Calculated properties

Q: What does PET-MAD-S 1.6 (machine-learned potential) give for TaRu5Si4 in P4/mmm (at 2 GPa)?
A: The lowest ω<sub>opt</sub>(Γ) (< 0 if imaginary) is 57.67 1/cm.

Q: What does r2SCAN meta-GGA give for CoKO<sub>2</sub> in #129 (under biaxial strain of +2% in the (001) plane) (remark: not the ground state; doubtful: two programs disagree under PBEsol)?
A: The lowest ω<sub>opt</sub>(Γ) (< 0 if imaginary) is 99.03 1/cm.

Q: What does Stillinger-Weber (force field) give for CdHg<sub>2</sub>Se<sub>5</sub>Zn<sub>2</sub> in #160 (+3.6% biaxial strain in (0001), no Poisson relaxation)?
A: The lowest ω<sub>opt</sub>(Γ) (< 0 if imaginary) is 30.23 1/cm.

Task: estimate the HSE06 hybrid DFT result for GaMgTaZn in #119 (constrained to the TaZnGaAl lattice).
Answer: lowest ω<sub>opt</sub>(Γ) (< 0 if imaginary) 98.22 1/cm